Ca2Pd4Zn5 (space group Fmmm)
functional: r²SCAN
minimum palladium–zinc bond distance d_min: 2.55 Å
minimum calcium–palladium bond distance d_min: 3.09 Å

Fe2AsP3 (space group Pm)
functional: r²SCAN
NLO coefficient d_powder: 53.5 pm/V
largest second-harmonic generation d coefficient for all-parallel polarisations: 112 pm/V
Miller's rule coefficient Δ: 0.009 pm/V

NpAsS (space group P21/m)
functional: r²SCAN
magnetic moment per atom: 1.32 μ_B/atom

Cu3GeO2(PO4)2 (space group P21/m), V_{Ge}^{×}, Ge-rich
functional: r²SCAN
unrelaxed defect formation energy: 10.55 eV
change in net magnetisation: 2 μB